Simulation summary

[r²SCAN] tetragonal MgPd14Zn (space group P4/mmm, no. 123): volume of the conventional unit cell (16 atoms) = 237.6 Å³
[r²SCAN] rhombohedral potassium disilicate (space group R3, no. 146): volume of the conventional unit cell (hexagonal axes) = 798.1 Å³, number of formula units Z = 6
[GGA-PBEsol] cubic PZO (space group Pm-3m, no. 221): volume of the conventional unit cell (Z = 1) = 71.12 Å³
[r²SCAN] heideite (FeTi2S4): volume of the conventional unit cell (Z = 2) = 236.9 Å³
[HSE] orthorhombic IrCu2 (space group Immm, no. 71): volume of the conventional unit cell = 77.05 Å³, number of atoms in the cell = 6, volume per atom = 12.84 Å³
[MACE-MPA-0 (machine-learned potential)] hexagonal TiTaAlC (space group P63mc, no. 186): volume of the conventional unit cell (Z = 2) = 112.6 Å³
[MACE-MPA-0 (machine-learned potential)] monoclinic La2Mn2CGe2 (space group C2/m, no. 12): volume of the conventional unit cell (14 atoms) = 267.2 Å³, volume per atom = 19.08 Å³
[HISS+SOC] hexagonal Sc2PAs (space group P63/mmc, no. 194): volume of the conventional unit cell (8 atoms) = 158.6 Å³
[PBE+U] K5MnF9 (space group Pmc21): volume of the conventional unit cell = 547.5 Å³, number of atoms in the cell = 30
[r²SCAN] rhombohedral TeSe3 (space group R-3c, no. 167): volume of the conventional unit cell (hexagonal axes, Z = 6) = 602.4 Å³
[HSE06+D3] ScSn2SbS6 (space group Pc): volume of the conventional unit cell = 888.8 Å³, number of formula units Z = 4
[GGA-PBEsol] tetragonal YLuO3 (space group I4/mcm, no. 140): volume of the conventional unit cell (Z = 4) = 267.2 Å³
[r²SCAN] orthorhombic Zr3TiO8 (space group Fmm2, no. 42): volume of the conventional unit cell (48 atoms) = 531.8 Å³
[r²SCAN] cubic HfTa3C4 (space group Pm-3m, no. 221): volume of the conventional unit cell (8 atoms) = 91.40 Å³
[r2SCAN+rVV10] Cs3ZnH5 (space group I4/mcm): volume of the conventional unit cell = 796.7 Å³, number of atoms in the cell = 36
[r²SCAN] triclinic Mg2Cd4Se3STe2 (space group P1, no. 1): volume of the conventional unit cell = 353.7 Å³, number of formula units Z = 1, volume per atom = 29.48 Å³